First-principles data

With BEEF-vdW, we obtain for trigonal rubidium silver titanium fluoride RbAgTiF<sub>6</sub> [P312] a cell volume V of 179.6 Å³ and a number of atoms in the cell of 9.
Calculations on trigonal Al<sub>4</sub>P<sub>3</sub>Sb [P3m1] with PBE0-1/3 yield a volume of the conventional unit cell of 178.7 Å³ and a number of formula units Z of 1.
With DFT (r2SCAN), we obtain for Be15MoO16 [Cm] a volume of the conventional unit cell (64 atoms) of 470.4 Å³.
With DFT (r2SCAN), we obtain for monoclinic barium aluminum tantalum oxide BaAlTaO<sub>5</sub> [C2/c] a cell volume of 451.2 Å³ and a number of atoms in the cell of 32.
Calculations on hexagonal iron aluminum germanide FeAl<sub>6</sub>Ge<sub>2</sub> [P-62m] with MACE-MPA-0 (machine-learned potential) yield a cell volume V of 142.9 Å³ and a number of formula units Z of 1.
With DFT (r2SCAN), we obtain for orthorhombic indium niobium oxide In<sub>2</sub>NbO<sub>5</sub> [Cmm2] a cell volume (32 atoms) of 514.6 Å³ and a volume per atom of 16.08 Å³.
With GFN1-xTB (tight binding), we obtain for fluorite titanium dioxide [Fm-3m] a unit-cell volume of 108.6 Å³ and a number of atoms in the cell of 12.
With TM, we obtain for rhombohedral beryllium zinc selenide BeZnSe<sub>2</sub> [R3m] (remark: doubtful: the cell isn't fully relaxed) a cell volume V (hexagonal axes) of 235.2 Å³ and a number of atoms in the cell of 12.
With r²SCANh, we obtain for BaRh2B2 [I4/mmm] a unit-cell volume (10 atoms) of 174.4 Å³.
With DFT (r2SCAN), we obtain for BiBr3 [R-3c] a volume of the conventional unit cell (hexagonal axes, 24 atoms) of 829.7 Å³.
Calculations on trigonal ordered BSe<sub>0.5</sub>S<sub>0.5</sub> [P3m1] with DFT (r2SCAN) yield a unit cell volume of 127.0 Å³, a number of atoms in the cell of 8 and a volume per atom of 15.88 Å³.
Calculations on orthorhombic lanthanum thorium platinum germanide La<sub>2</sub>ThPt<sub>3</sub>Ge<sub>3</sub> [Amm2] with DFT (r2SCAN) yield a conventional cell volume of 409.5 Å³ and a number of formula units Z of 2.